r2SCAN run on Ga2Fe2LaB (space group No. 123) finished: volume = 15.8 Å³ per atom
r2SCAN run on AuV3C2 (space group No. 194) finished: width of hyperbolic range = 0.00 eV, mean interband ε2 from 800 to 2500 nm = 46
Boltzmann equation in r2SCAN run on ZnInAsSe (space group R3m) finished: share of the lattice thermal conductivity that is tunnelling between modes at 300 K by the Boltzmann equation in r2SCAN = 0.95 %, ratio of the best direction's lattice thermal conductivity to the worst's at 300 K by the Boltzmann equation in r2SCAN = 1.02, lattice thermal conductivity in its worst direction at 300 K by the Boltzmann equation in r2SCAN = 8.97 W/(m K), mean width of the phonons, as a share of their frequency, at 300 K by the Boltzmann equation in r2SCAN = 1.65 %, mean lattice thermal conductivity at 300 K by the Boltzmann equation in r2SCAN = 9.04 W/(m K)
r2SCAN+U+rVV10 run on VF3·3H2O (space group No. 160) finished: energy above hull = 0.0 meV/atom, density = 2.31 g/cm³
r2SCAN run on Nb14Ba4O23 (space group No. 65), (100) slab, Ba2Nb3O8 termination above Nb8O7 finished: outer atoms move out from slab middle (Nb) = 0.00 Å, outer atoms move out from slab middle (Ba) = -0.20 Å
r2SCAN run on Zn6Cu2Rh (space group No. 12) finished: mean Bader charge (Rh) = -0.66 e, mean Bader charge (Cu) = -0.10 e, mean Bader charge (Zn) = 0.14 e
r2SCAN+rVV10 run on BaAg2RuBr8 (space group P-1) finished: electron mass within layers = 12 m_e, electron density of states mass = 8.0 m_e, effective density of conduction states at 300 K = 5.7e+20 per cm³, distance to the next conduction band of its spin = 0.00 eV, hole mass = 2.8 m_e, hole mass within layers = 2.9 m_e
r2SCAN+rVV10 run on monoclinic SrNb2O6 (011) on top of monoclinic Ba2Bi2O5 (100) finished: work of separation = 0.933 J/m², shortest distance across = 1.91 Å, interface dipole = -0.344 eV
r2SCAN run on Pt3Hf2 (space group No. 139), (110) slab finished: surface energy = 1.64 J/m²
r2SCAN+U run on chromium orthoniobate (space group No. 109) finished: rms displacement along one axis at 0 K (Cr) = 0.036 Å, rms displacement along one axis at 0 K (Nb) = 0.034 Å, rms displacement along one axis at 0 K (O) = 0.053 Å
r2SCAN run on IrFeAs6 (space group No. 12) finished: calculated band gap with spin-orbit coupling = 0.00 eV
r2SCAN+U shifted to the HSE06 gap run on CrAlIn2O6 (space group No. 146) finished: refractive index at long wavelengths = 2.01, electronic permittivity = 4.03, refractive index at 589 nm = 2.05, birefringence at long wavelengths = 0.053, birefringence at 589 nm = 0.057, Abbe number = 34
r2SCAN run on Bi2PdMg6 (space group No. 189) finished: unscreened plasma energy of free electrons = 4.35 eV, least unscreened plasma energy over polarisations = 3.55 eV, lowest plasmon = 12.60 eV, sunlight absorbed by an opaque piece = 43 %, daylight through a 10 nm film = 18 %, width of hyperbolic range = 0.00 eV
r2SCAN with HSE06 band edges run on GeNb2O6 (space group Cc), F on O's site, site 4a at 0.06 0.08 0.29 (remark: further charges may be stable) finished: transition level above valence band (+1/0) = 2.26 eV
PBEsol run on lanthanum orthotantalate (space group No. 88), under biaxial strain of +1.2% in the (001) plane finished: lowest optical phonon at the zone centre (negative if imaginary) = 65.89 cm⁻¹
N12 run on HgAg2GeTe4 (space group No. 121) finished: formation energy = -0.08 eV per atom
r2SCAN+rVV10 run on Nb2CoSe4S2 (space group No. 12) finished: states at the Fermi level per eV per atom of its element (Co 3d) = 0.31, states at the Fermi level per eV per atom of its element (Nb 4d) = 0.12, states at the Fermi level per eV per atom of its element (Se 4p) = 0.079, states at the Fermi level per eV per atom of its element (S 3p) = 0.052
r2SCAN run on BaB4Se7 (space group No. 31), calculated at 600 K finished: median free path (heat carriers) = 14 nm, median speed (heat carriers) = 2.2 km/s, median lifetime (heat carriers) = 5.5 ps
SCAN+rVV10 run on Co2MgCaSi2 (space group No. 164) finished: largest spin moment on one atom = 0.671 μB
PBEsol run on La2OSeF2 (space group No. 166), at 8 gigapascals finished: electron effective mass = 1.33 electron masses
r2SCAN+rVV10 run on CsCl4F (space group No. 12) finished: field gradient Vzz (Cs) = -13.3 ×10²¹ V/m², field gradient's asymmetry (Cs) = 0.33, quadrupole coupling size (Cs) = 1.10 MHz, highest NQR line (Cs) = 0.234 MHz, field gradient Vzz (F) = 16.1 ×10²¹ V/m², field gradient's asymmetry (F) = 0.03
r2SCAN run on AgHfF5 (space group Immm), (001) surface, ending in F over AgHfF3 finished: calculated gap at face = 2.89 eV
r2SCAN run on Ba2O2F6 (space group No. 2) finished: gap slope with pressure = 53.2 meV/GPa, calculated gap slope with log volume = -1.80 eV, calculated least direct gap slope with log volume = -1.80 eV, log moment slope with log volume = 0.35, hydrostatic bulk modulus = 33.9 GPa
r2SCAN run on PtRh3V4 (space group No. 51) finished: mean Bader charge (V) = 1.08 e, mean Bader charge (Rh) = -0.98 e, mean Bader charge (Pt) = -1.38 e
r2SCAN run on AlCuHo (space group No. 189) finished: plasma frequency = 3.91 eV, rms Fermi velocity = 4.24 ×10⁵ m/s, resistivity times mean free path = 14.6 ×10⁻¹⁶ Ω m², lowest plasma frequency = 3.57 eV, highest plasma frequency = 4.52 eV, resistivity times mean free path along best axis = 11.3 ×10⁻¹⁶ Ω m²
r2SCAN run on In5Cu2Ba (space group No. 71), (101) slab finished: work function = 3.36 eV
r2SCAN+rVV10 run on PbCa2S3 (space group No. 164) finished: density = 4.42 g/cm³, energy above competing phases = 13 meV/atom, cohesive energy = 4.66 eV/atom
PBEsol run on WZnCd2O6 (space group No. 14) finished: volume = 11.5 Å³ per atom
r2SCAN+rVV10 run on Ge4TeSe3 (space group No. 160), calculated at 300 K finished: median free path (heat carriers) = 8.7 nm, median speed (heat carriers) = 1.7 km/s, median lifetime (heat carriers) = 5.4 ps
r2SCAN+rVV10 run on CdLaCsPo3 (space group No. 63) finished: quadrupole coupling size (La) = 19.4 MHz, highest NQR line (La) = 4.15 MHz, field gradient Vzz (Cd) = -5.19 ×10²¹ V/m², field gradient's asymmetry (Cd) = 0.30
r2SCAN+U shifted to the HSE06 gap run on Rb7DyFe6O34P8 (space group No. 2) finished: refractive index at 589 nm (at 45° from b) = 1.71, refractive index at 589 nm (at 58° from b) = 1.73, refractive index at 589 nm (at 48° from c) = 1.76
r2SCAN+U and HSE06 run on SrV4O8 (space group C2/m) (remark: has imaginary modes) finished: electronic permittivity = 4.36, refractive index = 2.09, birefringence = 0.689, reflectance below the gap = 0.124, electronic polarisability = 22.3 Å³ per formula unit, highest polar longitudinal frequency = 755 cm-1